When NiInO3 (#62) is calculated with r2SCAN+U, the ΔE_hull is 68 meV per atom, the N(EF) is 0.14 per eV per atom, the Sommerfeld constant without mass enhancement is 1.60 mJ/(mol K²) and the D_calc is 7.24 g/cm3.